Computed values

- Ru2BaGeP (I4mm): HISS+SOC volume of the unit cell 201.5 Å³, number of atoms in the cell 10, volume per atom 20.15 Å³
- intermetallic Cu3Al (P63/mmc): PET-OMat-S (machine-learned potential) volume of the unit cell 98.96 Å³, number of formula units Z 2
- thorium scandium germanide (ThScGe) (I4/mmm): DFT-r2SCAN cell volume V (Z = 4) 295.4 Å³
- intermetallic Fr3RbAg4 (Pmmm): DFT-PBEsol cell volume V (Z = 1) 319.8 Å³
- B2 rhodium aluminide: DFT-r2SCAN unit cell volume 26.38 Å³, number of formula units Z 1, volume per atom 13.19 Å³
- Co2PdNi (Cmmm): MACE-MPA-0 (machine-learned potential) cell volume (Z = 2) 97.94 Å³
- intermetallic Zr3Ti2Al3 (P63/mcm): DFT-r2SCAN cell volume V (Z = 2) 307.5 Å³, volume per atom 19.22 Å³
- tungsten tetraboride (Immm): DFT-r2SCAN conventional cell volume (Z = 2) 85.39 Å³
- MnSbSe2Br (Pnma): r2SCAN+rVV10 volume of the unit cell 502.8 Å³, number of atoms in the cell 20
- intermetallic Ti4TaAg3 (P4/mmm): EAM (force field) volume of the unit cell (Z = 1) 142.4 Å³
- BaPdBiO6 (P312): DFT-PBEsol unit cell volume 144.4 Å³, number of formula units Z 1
- copper tantalum oxide (Cu2Ta4O11) (P21/m): r2SCAN+U unit cell volume 419.6 Å³, number of atoms in the cell 34
- intermetallic TaCo2Al3 (P4/mmm): SevenNet-0 (machine-learned potential) volume of the unit cell (Z = 1) 80.85 Å³, volume per atom 13.47 Å³
- Si6Ge5C (P31m): GFN1-xTB (tight binding) conventional cell volume (Z = 1) 246.3 Å³
- copper silver cobalt bromide (CuAgCoBr4) (I-4): r2SCANh unit-cell volume (Z = 2) 392.3 Å³
- In4N3BrCl2 (Cm): DFT-PBEsol conventional cell volume 426.5 Å³, number of formula units Z 2, volume per atom 21.33 Å³
- chromium nitride (I4/mmm): DFT-PBEsol conventional cell volume (4 atoms) 33.76 Å³
- titanium niobium germanide (TiNbGe2) (Cmmm): LAK cell volume (Z = 2) 135.9 Å³, volume per atom 16.99 Å³
- zinc chromite (I41/amd): DFT-PBEsol unit cell volume 283.4 Å³, number of formula units Z 4
- ordered MgSe0.5S0.5 (P-4m2): PET-MAD-S 1.6+D3(BJ) (machine-learned potential) volume of the unit cell (4 atoms) 96.34 Å³, volume per atom 24.08 Å³
- cobalt(II) telluride (P63/mmc): DFT-PBE unit-cell volume (4 atoms) 71.07 Å³
- strontium titanate (P4mm): SevenNet-0+D3(BJ) (machine-learned potential) conventional cell volume 60.16 Å³, number of formula units Z 1, volume per atom 12.03 Å³
- AlB2As3 (P-3m1): r2SCAN+D3(BJ) unit-cell volume 199.0 Å³, number of atoms in the cell 12, volume per atom 16.59 Å³
- hafnium tantalum titanium silicide (HfTa2TiSi4) (Pmm2): DFT (LDA) volume of the unit cell 124.4 Å³, number of formula units Z 1
- intermetallic ZrRhPdPt (Pmmm): TPSS volume of the conventional unit cell (4 atoms) 63.12 Å³
- La2GeI2 (R-3m): r2SCAN+rVV10 volume of the conventional unit cell (hexagonal axes) 563.5 Å³, number of formula units Z 3, volume per atom 37.57 Å³
- Al3P2As (Immm): mBEEF unit cell volume (12 atoms) 197.7 Å³
- magnesium titanium nitride (MgTi3N4) (Cmmm): DFT-r2SCAN cell volume V 152.6 Å³, number of formula units Z 2
- intermetallic Mo2NiPt (Pmma): DFT-r2SCAN cell volume 112.6 Å³, number of formula units Z 2
- Co2PtGa3 (P4/mmm): SevenNet-0 (machine-learned potential) (remark: doubtful: it relaxed to a cell whose proportions differ from the given one's by over 8%) cell volume V 78.75 Å³, number of atoms in the cell 6, volume per atom 13.13 Å³
- scandium nitride (Sc2N) (R-3m): vdW-DF-cx unit cell volume (hexagonal axes) 283.3 Å³, number of formula units Z 6
- intermetallic Mg2AuAg (Fm-3m): r2SCAN+D3(BJ)-ATM+SOC unit cell volume 276.9 Å³, number of formula units Z 4